{"compound": "RuTbSi", "space_group": "P4/nmm, no. 129", "method": "r2SCAN meta-GGA", "remark": "4f moments left out", "magnetic moment [μB/formula unit]": 0.00}
{"compound": "HgTiNa", "space_group": "Cmcm, no. 63", "method": "r2SCAN meta-GGA", "remark": "the magnetic order is undecided", "magnetic moment [μB/formula unit]": 0.00}
{"compound": "Nb5S4", "space_group": "I4/m, no. 87", "method": "r2SCAN meta-GGA", "magnetic moment [μB/formula unit]": 0.00}
{"compound": "RhNiFe2As8", "space_group": "P-1, no. 2", "method": "r2SCAN meta-GGA", "magnetic moment [μB/formula unit]": 0.00}
{"compound": "Mo2TiVTe8", "space_group": "Pmm2, no. 25", "method": "PBEsol+SOC", "remark": "another spin order may be lower", "magnetic moment [μB/formula unit]": 0.60}
{"compound": "NaZr2CH2", "space_group": "P-3m1, no. 164", "method": "r²SCAN+rVV10", "magnetic moment [μB/formula unit]": 0.00}
{"compound": "Ni3Fe", "space_group": "P63/mmc", "method": "r²SCAN-L", "magnetic moment [μB/formula unit]": 4.92}
{"compound": "Cr2SrO4", "space_group": "Pnma, no. 62", "method": "r2SCAN meta-GGA", "magnetic moment [μB/formula unit]": 0.00}
{"compound": "CuZn37PtInTe40", "space_group": "Pm", "method": "r²SCAN+rVV10", "magnetic moment [μB/formula unit]": 0.00}
{"compound": "AlMgB4", "space_group": "P6/mmm, no. 191", "method": "r2SCAN meta-GGA", "magnetic moment [μB/formula unit]": 0.00}
{"compound": "Sm3S4", "space_group": "I-43d", "method": "TM", "remark": "other calculations of this phase find no net moment", "magnetic moment [μB/formula unit]": 16.00}
{"compound": "Ga2MgGe2O8", "space_group": "Cmce, no. 64", "method": "r2SCAN meta-GGA", "magnetic moment [μB/formula unit]": 0.00}
{"compound": "CsCr2F6", "space_group": "Imma", "method": "r2SCAN meta-GGA", "magnetic moment [μB/formula unit]": 7.00}
{"compound": "PdCuO2", "space_group": "Pmna, no. 53", "method": "r²SCAN+U+rVV10", "magnetic moment [μB/formula unit]": 0.00}
{"compound": "K2Na4MnO5", "space_group": "Cmcm", "method": "PBE+U", "remark": "another spin order may be lower", "magnetic moment [μB/formula unit]": 3.0}
{"compound": "Zr7Y2P10", "space_group": "C2/m, no. 12", "method": "r2SCAN meta-GGA", "magnetic moment [μB/formula unit]": 0.00}
{"compound": "Zn3Pt4Ti", "space_group": "Pmma, no. 51", "method": "r2SCAN meta-GGA", "magnetic moment [μB/formula unit]": 0.00}
{"compound": "VZr3", "space_group": "Fm-3m, no. 225", "method": "DFT (PBEsol)", "remark": "another spin order may be lower", "magnetic moment [μB/formula unit]": 1.86}
{"compound": "CaV2F6", "space_group": "Fddd", "method": "r2SCAN meta-GGA", "magnetic moment [μB/formula unit]": 0.00}
{"compound": "HgCu2GeTeS3", "space_group": "Cm, no. 8", "method": "HSE06 hybrid DFT", "magnetic moment [μB/formula unit]": 0.00}
{"compound": "Cu2Li2F5", "space_group": "P2_1/m, no. 11", "method": "r2SCAN meta-GGA", "magnetic moment [μB/formula unit]": 1.00}
{"compound": "CsNa(OH)2·4H2O", "space_group": "P4mm, no. 99", "method": "r²SCAN+rVV10", "magnetic moment [μB/formula unit]": 0.00}
{"compound": "Zn2PBr", "space_group": "I-42d, no. 122", "method": "HSE06 hybrid DFT", "magnetic moment [μB/formula unit]": 0.00}
{"compound": "V3HfO8", "space_group": "Immm, no. 71", "method": "AM05", "remark": "another spin order may be lower", "magnetic moment [μB/formula unit]": 3.0}
{"compound": "Sn3Sc2Ba", "space_group": "P6/mmm, no. 191", "method": "r2SCAN meta-GGA", "magnetic moment [μB/formula unit]": 0.00}
{"compound": "RhAlO3", "space_group": "R-3, no. 148", "method": "r2SCAN meta-GGA", "magnetic moment [μB/formula unit]": 0.00}
{"compound": "IrGdSi3", "space_group": "I4mm, no. 107", "method": "optB86b-vdW+U", "remark": "other calculations of this phase find no net moment", "magnetic moment [μB/formula unit]": 7.03}
{"compound": "RuSmGe", "space_group": "P4/nmm, no. 129", "method": "DFT (PBEsol)", "remark": "other calculations of this phase find no net moment", "magnetic moment [μB/formula unit]": 6.01}
{"compound": "Te2Se", "space_group": "P6_3mc, no. 186", "method": "r²SCAN+rVV10", "magnetic moment [μB/formula unit]": 0.00}
{"compound": "VCrRu2", "space_group": "P4/mmm", "method": "r²SCAN-L", "remark": "another spin order may be lower", "magnetic moment [μB/formula unit]": 2.82}
{"compound": "ZnHfAsN", "space_group": "R-3m, no. 166", "method": "r2SCAN meta-GGA", "magnetic moment [μB/formula unit]": 0.00}
{"compound": "Ag2Ni15La2", "space_group": "R-3m, no. 166", "method": "r2SCAN meta-GGA", "magnetic moment [μB/formula unit]": 6.81}